First-principles data

Crystal	Symmetry	Case	Theory	Remark	Result
SrGaTaO5	C2/c	O-site vacancy (V_O), site 8f at 0.2 0.44 0.91	r2SCAN with HSE06 band edges	further charges may be stable	zero-phonon transition energy for hole capture by the q = 0 defect 2.96 eV; relaxation energy for hole capture in charge state 0 1.34 eV; ⟨ħω⟩ (h⁺ capture, initial q = 0) 54 meV; lower bound on the Huang–Rhys factor S for hole capture in charge state 0 25.1; classical activation barrier to radiationless hole capture at a centre of charge 0 0.49 eV; emission peak energy for radiative hole capture in charge state 0 1.62 eV
Ba4B2ON4	Cmce	antisite N on the O sublattice (N_O)	r2SCAN with HSE06 band edges	further charges may be stable	zero-phonon line for electron capture in charge state 0 2.22 eV; Franck–Condon relaxation energy on electron trapping by the 0 charge state 0.67 eV; mean phonon energy of the q → q − 1 electron-capture transition with q = 0 34 meV; lower limit on the Huang–Rhys factor for electron capture by a center of charge 0 19.4; classical CC-diagram barrier to nonradiative electron trapping by a defect of charge 0 0.90 eV; peak photon energy emitted if electron capture by the 0 charge state is radiative 1.55 eV